When CuCa<sub>3</sub>Ge<sub>2</sub> (Pnma) is calculated with DFT-r2SCAN, the energy above the hull (EAH) is 35 meV/atom, the atomisation energy per atom is 3.57 eV/atom, the N(E<sub>F</sub>) is 0.61 per eV per atom, the unrenormalized Sommerfeld coefficient γ<sub>0</sub> is 8.58 mJ/(mol K²) and the density ρ is 3.69 g/cm3. We ran DFT-r2SCAN on InCu<sub>2</sub>BS<sub>4</sub> (I-4) and found that its heat capacity at constant volume (50 K) is 46.4 J/(mol K), its heat capacity at constant volume (100 K) is 92.8 J/(mol K), its heat capacity at constant volume (200 K) is 146.4 J/(mol K), its heat capacity at constant volume (298 K) is 170.4 J/(mol K), its heat capacity at constant volume (600 K) is 191.2 J/(mol K) and its heat capacity at constant volume (1000 K) is 196.0 J/(mol K). We ran DFT-r2SCAN on Co<sub>4</sub>Hf<sub>3</sub>Ge<sub>2</sub>Si<sub>2</sub> (Immm) and found that its energy above the hull (EAH) is 0.0 meV/atom, its atomisation energy per atom is 5.68 eV/atom, its N(E<sub>F</sub>) is 0.40 per eV per atom, its unrenormalized Sommerfeld coefficient γ<sub>0</sub> is 10.3 mJ/(mol K²), its density ρ is 10.41 g/cm3 and its ΔH<sub>f</sub> (incl. SOC) is -0.669 eV/atom. When amorphous Ge<sub>27</sub>Si<sub>5</sub>Te<sub>21</sub>Se<sub>47</sub> (at.%) is calculated with r²SCAN+rVV10 (remark: a learned potential made the glass), the phonon contribution to the entropy at 300 K is 4.94 k_B per atom and the zero-point vibrational energy is 28.0 meV/atom. When CuZrHfGe<sub>4</sub> (Cmcm) is calculated with DFT-r2SCAN, the energy above the hull (EAH) is 2 meV/atom, the atomisation energy per atom is 5.00 eV/atom, the N(E<sub>F</sub>) is 0.26 per eV per atom, the unrenormalized Sommerfeld coefficient γ<sub>0</sub> is 4.34 mJ/(mol K²), the density ρ is 8.69 g/cm3 and the ΔH<sub>f</sub> (incl. SOC) is -0.504 eV/atom. When YNi5B2 (Immm) is calculated with r²SCAN, quasi-harmonic to first order, at constant pressure, with the electrons' part, if any, the C<sub>P</sub> (r²SCAN, T = 300 K) is 177.6 J/(mol K). When ScBiBa<sub>2</sub>O<sub>6</sub> (Fm-3m) is calculated with DFT-r2SCAN, the vibrational entropy at 50 K is 22 J/(mol K), the vibrational entropy at 100 K is 77 J/(mol K), the vibrational entropy at 200 K is 178 J/(mol K), the vibrational entropy at 298 K is 256 J/(mol K), the vibrational entropy at 600 K is 413 J/(mol K) and the vibrational entropy at 1000 K is 537 J/(mol K). We ran DFT-PBEsol on ordered GaP<sub>0.6</sub>As<sub>0.4</sub> (Imm2) and found that its lowest optical phonon frequency at Γ (imaginary shown as negative) is 64.71 1/cm, its average linear thermal expansion coefficient at 300 K is 5.028 10⁻⁶/K, its thermodynamic Grüneisen parameter γ<sub>th</sub> at 300 K is 0.671, its constant-pressure heat capacity at 300 K is 44.96 J/(mol K) and its S(298.15 K) is 58.52 J/(mol K). We ran r²SCAN+rVV10 on SbBO3 (P21/c) and found that its vibrational entropy at 50 K is 9.5 J/(mol K), its vibrational entropy at 100 K is 29.0 J/(mol K), its vibrational entropy at 200 K is 65.0 J/(mol K), its vibrational entropy at 298 K is 94.0 J/(mol K), its vibrational entropy at 600 K is 160.5 J/(mol K) and its vibrational entropy at 1000 K is 218.0 J/(mol K). We ran DFT-r2SCAN on neodymium(III) perchlorate (Nd(ClO4)3) (P6<sub>3</sub>/m) and found that its heat capacity at constant volume (50 K) is 69 J/(mol K), its heat capacity at constant volume (100 K) is 134 J/(mol K), its heat capacity at constant volume (200 K) is 203 J/(mol K), its heat capacity at constant volume (298 K) is 254 J/(mol K), its heat capacity at constant volume (600 K) is 339 J/(mol K) and its heat capacity at constant volume (1000 K) is 374 J/(mol K). We ran PBEsol+DMFT on ZnAu<sub>2</sub>Ni (Pmmm) and found that its Sommerfeld coefficient γ is 7.664 mJ/(mol K²). When CoNi3Cu8 (P-3m1) is calculated with PBEsol+DMFT, the Sommerfeld coefficient γ is 74.78 mJ/(mol K²). When V<sub>6</sub>C<sub>2</sub>N (P-31m) is calculated with DFT-r2SCAN, the energy above the hull (EAH) is 0.0 meV/atom, the atomisation energy per atom is 6.09 eV/atom, the N(E<sub>F</sub>) is 0.46 per eV per atom, the unrenormalized Sommerfeld coefficient γ<sub>0</sub> is 9.81 mJ/(mol K²) and the density ρ is 5.98 g/cm3. When Mo<sub>3</sub>WVNb (P2<sub>1</sub>/m) is calculated with DFT-r2SCAN, the energy above the hull (EAH) is 49 meV/atom, the atomisation energy per atom is 6.06 eV/atom, the N(E<sub>F</sub>) is 0.50 per eV per atom, the unrenormalized Sommerfeld coefficient γ<sub>0</sub> is 7.08 mJ/(mol K²), the density ρ is 10.9 g/cm3 and the ΔH<sub>f</sub> (incl. SOC) is -0.066 eV/atom. We ran DFT-r2SCAN on Al<sub>2</sub>Ni<sub>9</sub>Sb (P4/mmm) and found that its energy above the hull (EAH) is 7 meV/atom, its atomisation energy per atom is 4.62 eV/atom, its N(E<sub>F</sub>) is 0.48 per eV per atom, its unrenormalized Sommerfeld coefficient γ<sub>0</sub> is 13.6 mJ/(mol K²), its density ρ is 8.48 g/cm3 and its ΔH<sub>f</sub> (incl. SOC) is -0.317 eV/atom. We ran DFT-r2SCAN on Pt<sub>3</sub>Mg<sub>2</sub>Si<sub>2</sub> (R3m) and found that its energy above the hull (EAH) is 165 meV/atom, its atomisation energy per atom is 4.93 eV/atom, its N(E<sub>F</sub>) is 0.51 per eV per atom, its unrenormalized Sommerfeld coefficient γ<sub>0</sub> is 8.40 mJ/(mol K²), its density ρ is 10.44 g/cm3 and its ΔH<sub>f</sub> (incl. SOC) is -0.649 eV/atom. We ran DFT-r2SCAN on GaRh<sub>4</sub>La<sub>2</sub>P<sub>3</sub> (P-4m2) and found that its energy above the hull (EAH) is 64 meV/atom, its atomisation energy per atom is 5.41 eV/atom, its N(E<sub>F</sub>) is 0.68 per eV per atom, its unrenormalized Sommerfeld coefficient γ<sub>0</sub> is 16.1 mJ/(mol K²) and its density ρ is 8.22 g/cm3. When Cu<sub>2</sub>Y<sub>2</sub>Sb (P4/mbm) is calculated with DFT-r2SCAN, the energy above the hull (EAH) is 125 meV/atom, the atomisation energy per atom is 4.30 eV/atom, the N(E<sub>F</sub>) is 0.54 per eV per atom, the unrenormalized Sommerfeld coefficient γ<sub>0</sub> is 6.35 mJ/(mol K²), the density ρ is 6.72 g/cm3 and the ΔH<sub>f</sub> (incl. SOC) is -0.581 eV/atom. We ran DFT-r2SCAN on Ag<sub>5</sub>LaSr<sub>4</sub> (P4/mmm) and found that its energy above the hull (EAH) is 47 meV/atom, its atomisation energy per atom is 2.78 eV/atom, its N(E<sub>F</sub>) is 0.88 per eV per atom, its unrenormalized Sommerfeld coefficient γ<sub>0</sub> is 20.7 mJ/(mol K²) and its density ρ is 5.84 g/cm3. When Al<sub>2</sub>CoMn<sub>2</sub>B<sub>2</sub> (Cmmm) is calculated with r²SCAN, harmonic, at constant volume, the molar heat capacity at constant volume at 298 K (harmonic, r²SCAN) is 134.4 J/(mol K). When Zn<sub>3</sub>BaCs<sub>2</sub>F<sub>12</sub> (R-3m) is calculated with DFT-r2SCAN, the energy above the hull (EAH) is 13 meV/atom, the atomisation energy per atom is 3.74 eV/atom, the N(E<sub>F</sub>) is 0.23 per eV per atom, the unrenormalized Sommerfeld coefficient γ<sub>0</sub> is 9.9 mJ/(mol K²) and the density ρ is 4.66 g/cm3. We ran PBEsol+DMFT on IrVO<sub>4</sub> (Cmmm) and found that its Sommerfeld coefficient γ is 30.048 mJ/(mol K²). When Al<sub>2</sub>CuRh (P4/mmm) is calculated with DFT-r2SCAN, the energy above the hull (EAH) is 63 meV/atom, the atomisation energy per atom is 4.82 eV/atom, the N(E<sub>F</sub>) is 0.33 per eV per atom, the unrenormalized Sommerfeld coefficient γ<sub>0</sub> is 3.12 mJ/(mol K²) and the density ρ is 6.98 g/cm3. We ran DFT-r2SCAN on OsCeGe<sub>3</sub> (I4mm) and found that its energy above the hull (EAH) is 0.0 meV/atom, its atomisation energy per atom is 5.27 eV/atom, its N(E<sub>F</sub>) is 0.56 per eV per atom, its unrenormalized Sommerfeld coefficient γ<sub>0</sub> is 6.60 mJ/(mol K²), its density ρ is 9.22 g/cm3 and its ΔH<sub>f</sub> (incl. SOC) is -0.515 eV/atom. We ran DFT-r2SCAN on RuCrAs<sub>2</sub> (Pmn2<sub>1</sub>) and found that its energy above the hull (EAH) is 29 meV/atom, its atomisation energy per atom is 4.23 eV/atom, its N(E<sub>F</sub>) is 0.37 per eV per atom, its unrenormalized Sommerfeld coefficient γ<sub>0</sub> is 3.44 mJ/(mol K²) and its density ρ is 8.08 g/cm3. We ran PBEsol+DMFT on Zn<sub>2</sub>CoSc<sub>3</sub> (P4/mmm) and found that its Sommerfeld coefficient γ is 14.832 mJ/(mol K²). We ran DFT-r2SCAN on Cu<sub>2</sub>Pt<sub>3</sub>W (P4/mmm) and found that its energy above the hull (EAH) is 29 meV/atom, its atomisation energy per atom is 5.70 eV/atom, its N(E<sub>F</sub>) is 0.59 per eV per atom, its unrenormalized Sommerfeld coefficient γ<sub>0</sub> is 8.28 mJ/(mol K²), its density ρ is 17.63 g/cm3 and its ΔH<sub>f</sub> (incl. SOC) is -0.213 eV/atom. We ran r²SCAN, harmonic on Ag<sub>2</sub>Pt (P-3m1) and found that its r2SCAN ratio of the top to the bottom of the first phonon gap (1 if gapless) is 1, its r2SCAN zero-point vibrational energy is 22.0 meV/atom and its phonon entropy at 298 K calculated with r2SCAN is 122.4 J/(mol K). We ran PBEsol+DMFT on Al<sub>3</sub>Fe<sub>4</sub> (I4/mmm) (uniaxial strain ε = +3% along [001]) and found that its Sommerfeld coefficient γ is 192.36 mJ/(mol K²). When Si5As2 (Cmcm) is calculated with a learned potential, quasi-harmonic to first order, at constant pressure, without any electrons' part, on a structure that the potential relaxed and DFT didn't, the heat capacity at constant pressure at 300 K by a learned potential is 144.9 J/(mol K). When AlNdBa<sub>2</sub>O<sub>5</sub> (P2<sub>1</sub>) is calculated with DFT-r2SCAN, the vibrational entropy at 50 K is 29.7 J/(mol K), the vibrational entropy at 100 K is 82.8 J/(mol K), the vibrational entropy at 200 K is 172.8 J/(mol K), the vibrational entropy at 298 K is 241.2 J/(mol K), the vibrational entropy at 600 K is 381.6 J/(mol K) and the vibrational entropy at 1000 K is 491.4 J/(mol K). When Ga<sub>6</sub>Gd (P4/nbm) is calculated with DFT-r2SCAN, the energy above the hull (EAH) is 0.0 meV/atom, the atomisation energy per atom is 3.35 eV/atom, the N(E<sub>F</sub>) is 0.14 per eV per atom, the unrenormalized Sommerfeld coefficient γ<sub>0</sub> is 2.24 mJ/(mol K²) and the density ρ is 7.17 g/cm3.